formula, space group, method, remark, result
PtCo5MoTa, P4/mmm, r2SCAN+rVV10, -, cell volume V 97.06 Å³; number of formula units Z 1
Pd4YCaSi2P2, P4mm, SCAN, -, unit-cell volume 165.6 Å³; number of formula units Z 1
Ti3VCrN5, R3m, HSEsol, doubtful, "unit cell volume (hexagonal axes, Z = 3) 269.8 Å³"
Sn3SeTe2, Immm, PBEsol, -, unit-cell volume 353.8 Å³; number of atoms in the cell 12
Sr2MnAlO5, Ima2, r2SCAN+U, -, cell volume 471.2 Å³; number of formula units Z 4
W2Ta12TiZr, Fm-3, PBEsol, -, unit cell volume 1145 Å³; number of formula units Z 4
Rb2PoI6, Fm-3m, r2SCAN+rVV10, -, cell volume (Z = 4) 1601 Å³
Sn3PbTe3Se, Amm2, MS-PBEl, -, cell volume (16 atoms) 503.5 Å³
MoNb2V2C5, R-3m, r2SCAN+rVV10, -, unit cell volume (hexagonal axes) 303.8 Å³; number of atoms in the cell 30
Mn3B4, Immm, r2SCAN+rVV10, -, conventional cell volume 113.1 Å³; number of atoms in the cell 14; volume per atom 8.080 Å³
NbTaO5, Pmn21, PBEsol, -, volume of the conventional unit cell 193.7 Å³; number of formula units Z 2
SnTi2SiO8, I-4m2, SevenNet-0 (machine-learned potential), -, unit cell volume 266.9 Å³; number of formula units Z 2; volume per atom 11.12 Å³
Pb3ZnTe4, R3m, LDA, -, "unit cell volume (hexagonal axes, Z = 3) 906.5 Å³"
LiCrVF6, P42nm, r2SCAN+rVV10, -, unit-cell volume 196.4 Å³; number of formula units Z 2
MgAg2GeS4, Pc, HSE06, -, conventional cell volume (Z = 2) 362.4 Å³; volume per atom 22.65 Å³
huttonite (thorium silicate), -, r2SCAN, -, cell volume 298.3 Å³; number of formula units Z 4; volume per atom 12.43 Å³